Calculated properties

compound, space group, case, theory, remark, result
InNi4Ca2Sb3, C222, "Sr_Ca center, 1 in 6", PBEsol, -, DOS within ~0.4 eV of E_F 0.553 states/eV per atom
TiGeO4, P21212, -, r²SCAN+rVV10, -, bulk elastic modulus 251 GPa
Cu2Ni, P-3m1, "neutral B_i center, 27-atom cell", r2SCAN, -, largest host-atom relaxation distance 0.156 Å
CaY2Se4, Imma, -, r²SCAN and r²SCAN+rVV10, -, total (electronic + ionic) dielectric constant 13.5
ScAg3Au, Cm, -, r2SCAN, -, ⟨V_Bader⟩(Sc) 10.9 Å^3; ⟨V_Bader⟩(Ag) 18.5 Å^3; ⟨V_Bader⟩(Au) 22.2 Å^3
Al3Y2Ge2, C2/m, -, r2SCAN, -, DOS(E_F) 0.30 per eV per atom
Pu6PaO12, R-3, -, r2SCAN, -, absolute value of the spin moment μ_S at the Pu site (SOC included) 4.05 μ_B; net spin moment μ_S from a spin-orbit calculation 28.12 μB per formula unit
substitutional Bi on the Si site at the C54-TiSi2(111)/Si(001) interface, -, 0.56×10¹⁴ per cm², r2SCAN, an idealized interface; this method failed its lab check, E_seg (from bulk Si) -0.99 eV; interface segregation energy relative to bulk C54-TiSi2 -1.76 eV; ΔΦ_Bn (doped − undoped) -0.01 eV
ZnCu2SiTeSe3, Cm, -, r2SCAN, -, G-modulus 30.2 GPa; Young's modulus E 78.7 GPa; lateral contraction ratio ν 0.30; volumetric mass density 5.42 g/cm3; B 66.9 GPa; universal elastic anisotropy index 0.76
amorphous indium gallium zinc aluminum oxide (In0.5Ga0.35Zn0.09Al0.06O1.455), -, -, r²SCAN+rVV10, a learned potential made the glass, harmonic specific heat at 100 K 0.186 J/(g K); harmonic specific heat at 150 K 0.269 J/(g K); harmonic specific heat at 200 K 0.334 J/(g K); harmonic specific heat at 250 K 0.382 J/(g K); harmonic specific heat at 300 K 0.417 J/(g K); harmonic specific heat at 400 K 0.462 J/(g K)
CaBaGeS4 (10-1) surface, P21/m, terminated by Ca over 3 S, r²SCAN+rVV10, -, out-of-plane displacement of outer calcium atoms (positive away from the slab centre) -0.32 Å
CsCl-type CoSi, Pm-3m, "-2.25% biaxial strain in the (001) plane, other dimensions held", LDA, -, DOS within ~0.2 eV of E_F 0.985 states/eV per atom; mean Fermi velocity ⟨v_F⟩ 2.644 10⁵ m/s; spin polarisation in the vicinity of the Fermi level -19.34 %; highest spin magnetic moment among all atomic sites 0.155 μ_B